Computed values

potassium uranate (K₂UO₄) (I4/mmm, #139), Co-on-U substitution (CoU) by r2SCAN with HSE06 band edges -> trap depth Ec − Et (+2/+1) 3.22 eV, trap level Et − Ev (+1/-1) 1.26 eV, trap depth Ec − Et (+1/-1) 2.66 eV, trap level Et − Ev (-1/-2) 1.57 eV, trap depth Ec − Et (-1/-2) 2.35 eV